Calculated properties

When Zr2GeSiO8 [#6] is calculated with GGA-PBEsol, the cell volume is 127.9 Å³, the number of formula units Z is 1 and the volume per atom is 10.66 Å³.
When the tungsten molybdenum carbide W3MoC4 [#44] is calculated with r²SCAN, the cell volume is 166.4 Å³ and the number of atoms in the cell is 16.
When the lanthanum palladium indium silicide LaPdIn2Si [#44] is calculated with GGA-PBEsol, the cell volume is 215.1 Å³ and the number of formula units Z is 2.
When C12H4F4Cl2O2 [P-1] is calculated with rVV10, the cell volume is 294.9 Å³ and the number of formula units Z is 1.
When HfSnSe2S [Pmn21] is calculated with HSE06+D3, the cell volume is 487.2 Å³ and the number of atoms in the cell is 20.
We ran r²SCAN on the gallium aluminum oxide GaAlO3 [#33] and found that its cell volume is 381.2 Å³, its number of formula units Z is 8 and its volume per atom is 9.530 Å³.
We ran HSE on LiMgBN2 [I-4m2] and found that its cell volume (10 atoms) is 125.9 Å³.
We ran r²SCAN on bismuth orthoniobate [#36] and found that its cell volume (24 atoms) is 333.0 Å³ and its volume per atom is 13.88 Å³.
When Bi2O3 [Iba2] is calculated with r2SCAN+rVV10, the cell volume is 339.8 Å³ and the number of atoms in the cell is 20.
When the cesium gold tantalum selenide Cs2AuTaSe4 [#70] is calculated with GGA-PBE, the cell volume is 2344 Å³, the number of atoms in the cell is 64 and the volume per atom is 36.63 Å³.
When LiRuP [P4/nmm] is calculated with r²SCAN, the cell volume (Z = 2) is 91.50 Å³.
We ran vdW-DF-C09 on CsRbSnBrCl3I2 [#5] and found that its cell volume (18 atoms) is 607.7 Å³.
When Y2InSn2 intermetallic [#127] is calculated with r²SCAN, the cell volume is 269.5 Å³, the number of formula units Z is 2 and the volume per atom is 26.95 Å³.
We ran r2SCAN+D3(BJ) on the strontium lanthanum tantalum oxide Sr2LaTaO6 [#12] and found that its cell volume is 300.9 Å³, its number of atoms in the cell is 20 and its volume per atom is 15.05 Å³.
We ran MACE-MPA-0 (machine-learned potential) on yttrium orthotantalate [#119] and found that its cell volume is 182.0 Å³, its number of formula units Z is 2 and its volume per atom is 15.17 Å³.
When Mn3FeNi2Al6 intermetallic [#65] is calculated with GGA-PBEsol, the cell volume is 289.9 Å³, the number of atoms in the cell is 24 and the volume per atom is 12.08 Å³.